1. Au6Bi2Ca (space group P3m1): DFT (r2SCAN) spectral width of the hyperbolic region 0.00 eV, chroma C* 3, CIELAB lightness 82, a* (+ red, − green) -2, colour coordinate b* 2, minimum plasma energy over polarizations 1.82 eV
2. C4Er4U (space group I4/m): DFT (r2SCAN) spectral width of the hyperbolic region 0.10 eV, chroma C* 2, CIELAB lightness 68, a* (+ red, − green) -1, colour coordinate b* -1, minimum plasma energy over polarizations 1.37 eV